Simulation summary

When Ba2 Cu1 F1 Mg1 O2 Se1 (space group P4/nmm, no. 129) is calculated with HSE06+D3, the total magnetic moment is 0.00 μB/formula unit.
We ran DFT-PBEsol on Ca6Cr2O (space group Fm-3m) (remark: not the ground state) and found that its total magnetic moment is 9.09 μB/formula unit.
We ran DFT-r2SCAN on Dy1 Ir2 Si2 (space group I4/mmm, no. 139) (remark: other calculations of this phase find no net moment) and found that its total magnetic moment is 4.73 μB/formula unit.
We ran DFT-r2SCAN on Co3 Mo1 Ni3 (space group P63/m, no. 176) and found that its total magnetic moment is 0.00 μB/formula unit.